DFT results

r²SCAN run on MgBe₃TeSe₃ (Pmn2₁) finished: cell volume V = 329.9 Å³, number of atoms in the cell = 16
B3LYP run on NbPt3 (P21/m) finished: volume of the conventional unit cell (Z = 4) = 259.7 Å³
LDA run on ZrTiTe₄ (P2/m) finished: volume of the conventional unit cell = 161.8 Å³, number of atoms in the cell = 6
LDA run on Ni2O3 (Ia-3) (remark: doubtful) finished: unit-cell volume = 702.4 Å³, number of atoms in the cell = 80, volume per atom = 8.780 Å³
r2SCAN+SOC run on ZrWTi2Si4 (Pm) finished: cell volume (8 atoms) = 121.7 Å³
r²SCAN run on TlAlP₂ (I4̄2d) finished: unit cell volume (16 atoms) = 378.1 Å³, volume per atom = 23.63 Å³
SevenNet-0 (machine-learned potential) run on Na2TaNbO6 (R-3) finished: unit-cell volume (hexagonal axes, 30 atoms) = 369.4 Å³
r²SCAN run on SrSmAl₈ (P4/mmm) finished: cell volume V = 211.1 Å³, number of atoms in the cell = 10
PBEsol run on NaGaTe₂ (I4/mcm) finished: cell volume V = 440.8 Å³, number of atoms in the cell = 16
PBEsol run on IrPdO₄ (Cmmm) finished: unit cell volume = 128.1 Å³, number of atoms in the cell = 12
PBEsol run on FeCu (P4/mmm) finished: volume of the unit cell = 22.56 Å³, number of formula units Z = 1
PET-MAD-S 1.6+D3(BJ) (machine-learned potential) run on NaHgPS₄ (I4̄) finished: volume of the conventional unit cell (14 atoms) = 366.3 Å³
HISS run on Ba₄FeCoO₆ (C2/m) finished: cell volume V (24 atoms) = 406.3 Å³, volume per atom = 16.93 Å³
PET-OMat-S (machine-learned potential) run on TiW₂CrN₄ (P6̄m2) finished: cell volume (Z = 1) = 78.72 Å³
r2SCAN+rVV10 run on Bi₃S₄Cl (C2/m) finished: cell volume (Z = 2) = 391.8 Å³
r²SCAN run on Ra₂Hf₆N₉ (P3̄1m) finished: volume of the conventional unit cell = 256.9 Å³, number of atoms in the cell = 17, volume per atom = 15.11 Å³
LDA run on Mn₂CoGe (F4̄3m) finished: cell volume = 175.1 Å³, number of atoms in the cell = 16
PBEsol run on HfGeSi₄N₈ (Pm) finished: unit cell volume = 163.7 Å³, number of formula units Z = 1
EAM (force field) run on FeCoPtNi (Pmmm) finished: unit cell volume (4 atoms) = 46.91 Å³
r2SCAN+rVV10 run on HgZn4Cl6 (P2221) finished: unit cell volume = 528.0 Å³, number of atoms in the cell = 22, volume per atom = 24.00 Å³
r²SCAN run on Hf₃Mn₈Ga (P3m1) finished: unit-cell volume = 183.4 Å³, number of atoms in the cell = 12
r²SCAN run on T′-samarium cuprate finished: unit cell volume = 183.1 Å³, number of atoms in the cell = 14
rev-vdW-DF2 run on Bi₂TeI (R3̄m) finished: volume of the conventional unit cell (hexagonal axes, 24 atoms) = 909.6 Å³
PET-MAD-S 1.6+D3(BJ) (machine-learned potential) run on 3R-molybdenum diselenide (R3m) finished: volume of the conventional unit cell (hexagonal axes) = 185.1 Å³, number of atoms in the cell = 9
r2SCAN+rVV10 run on Hf4MoN4 (I4/m) finished: volume of the conventional unit cell (18 atoms) = 220.3 Å³, volume per atom = 12.24 Å³
r2SCAN+U run on Ag6Cu3F14 (P1) finished: unit-cell volume = 312.8 Å³, number of atoms in the cell = 23
r²SCAN run on Nb₃Mo₃Al₂ (Pmm2) finished: volume of the unit cell (Z = 1) = 129.6 Å³, volume per atom = 16.20 Å³
PBEsol run on LuVNO (P4/mmm) finished: unit cell volume (4 atoms) = 45.12 Å³
PBEsol run on InGaO₃ (R32) finished: volume of the conventional unit cell (hexagonal axes, 30 atoms) = 336.4 Å³
Stillinger-Weber (force field) run on Cd2TeS (P-4m2) finished: unit cell volume (4 atoms) = 116.5 Å³
r2SCAN+D4 run on GaBAs₂ (P4̄m2) finished: unit cell volume (Z = 1) = 71.08 Å³
SevenNet-0 (machine-learned potential) run on WZnAl₂ (I4̄m2) finished: unit cell volume = 117.9 Å³, number of atoms in the cell = 8